Within r2SCAN+U and HSE06, LiVO2 (C2/m) is found to have a total (electronic + ionic) dielectric constant of 13.9. Within r2SCAN + spin-orbit coupling, electrons in Ba5As2O2 (Ima2) is found to have a highest power factor normalised by the relaxation time at room temperature of 4.2 ×10¹⁰ W/(m K² s), a highest power factor normalised by the relaxation time at 600 K of 12 ×10¹⁰ W/(m K² s) and a highest power factor normalised by the relaxation time at 900 K of 21 ×10¹⁰ W/(m K² s). Within r2SCAN with HSE06 band edges, LaPd₅/Si(111) (remark: this method failed its lab check) is found to have an n-SBH of 0.61 eV and a p-SBH of 0.51 eV. monoclinic SrReN₃ (strontium rhenium nitride) (C2/c) was studied in r2SCAN shifted to the HSE06 gap, where its refractive index for 589 nm light polarised at an angle of 8° to the a-axis equals 2.56, its refractive index n along [010] at λ = 589 nm equals 2.58 and its principal refractive index at 589 nm (axis nearly normal to the ab plane) equals 2.80. orthorhombic Y₄SnCSb (Cmcm) was studied in DFT (r2SCAN), where its N(EF) with SOC equals 0.58 per eV per atom. A (112̄0)-oriented surface of rhombohedral BiAsSe₂S (R3m) was studied in r2SCAN+rVV10, where its γ_surf equals 0.42 J m-2. A (0001)-oriented surface of rhombohedral Au₃In₃Sn intermetallic (R3̄) (t_film = 11.3 Å) was studied in DFT (r2SCAN), where its γ_surf equals 0.49 J m-2. Within DFT-LDA, trigonal PbAg₂Se₂ (lead silver selenide) (P3̄m1) is found to have a formation energy from the elements of -0.18 eV per atom.